crystal  symmetry  method  result
Y₈AsP₃S₄  No. 166  r²SCAN  density of states at the Fermi energy 0.32 per eV per atom
cubic CrN(100)/cubic MgO(100) interface  -  r2SCAN+rVV10  interfacial work of separation 2.98 J/m2; shortest distance across the interface 2.11 Å; interfacial dipole 1.90 eV
Hf₅TiC₅  No. 12  r²SCAN  optical absorption per unit volume of a small spherical particle in water between 400 and 700 nm 16 μm²/μm³; optical absorption per unit volume of a small spherical particle in water between 700 and 1350 nm 5.4 μm²/μm³
ScFeOs  No. 74  r²SCAN  V/N 15.7 A^3/atom